Computed values

When CsTl2ZrBr8 (P2/m, #10) is calculated with r²SCAN+rVV10, the density of states at the Fermi energy including spin-orbit interaction is 0.05 per eV per atom.
When Gd16Ir4In4O (F-43m, #216) is calculated with r2SCAN, the density of states at the Fermi energy including spin-orbit interaction is 0.63 per eV per atom.
When Sr2Pt3ZnGa4 (P-4m2, #115) is calculated with r2SCAN, the density of states at the Fermi energy including spin-orbit interaction is 0.47 per eV per atom.
We ran r2SCAN on CeCoOs (Imma, #74) and found that its density of states at the Fermi energy including spin-orbit interaction is 1.05 per eV per atom.
We ran r²SCAN+rVV10 on PdMo6Te6 (C2) and found that its density of states at the Fermi energy including spin-orbit interaction is 0.50 per eV per atom.
We ran r2SCAN on Ag2HfSn (P4/mmm, #123) and found that its density of states at the Fermi energy including spin-orbit interaction is 0.36 per eV per atom.
We ran r2SCAN on Nb2Au (P4/nmm, #129) and found that its density of states at the Fermi energy including spin-orbit interaction is 0.78 per eV per atom.
When CaIrAl4 (Pmma) is calculated with r2SCAN, the density of states at the Fermi energy including spin-orbit interaction is 0.25 per eV per atom and the cohesive energy E_c including the spin-orbit interaction is 4.45 eV per atom.
When Sc4SnBiO (Cmcm, #63) is calculated with r2SCAN, the density of states at the Fermi energy including spin-orbit interaction is 0.58 per eV per atom.
We ran r2SCAN on In2SnSiP4 (Fmm2) and found that its density of states at the Fermi energy including spin-orbit interaction is 0.06 per eV per atom.
When Zr4Pt2O (I4/mmm, #139) is calculated with r2SCAN, the density of states at the Fermi energy including spin-orbit interaction is 0.36 per eV per atom and the cohesive energy E_c including the spin-orbit interaction is 6.53 eV per atom.
We ran r2SCAN on MgTaCo2 (Fm-3m) and found that its density of states at the Fermi energy including spin-orbit interaction is 0.30 per eV per atom and its cohesive energy E_c including the spin-orbit interaction is 4.71 eV per atom.
We ran r2SCAN on Ca2RhIrSb2 (Ibam, #72) and found that its density of states at the Fermi energy including spin-orbit interaction is 0.49 per eV per atom.
We ran r2SCAN on K2GdIrO6 (Fm-3m, #225) and found that its density of states at the Fermi energy including spin-orbit interaction is 0.44 per eV per atom.
When Hf5In (P-62m) is calculated with r2SCAN, the density of states at the Fermi energy including spin-orbit interaction is 0.60 per eV per atom.
We ran r2SCAN on ScHf5C6 (C2/m, #12) and found that its density of states at the Fermi energy including spin-orbit interaction is 0.24 per eV per atom and its cohesive energy E_c including the spin-orbit interaction is 7.63 eV per atom.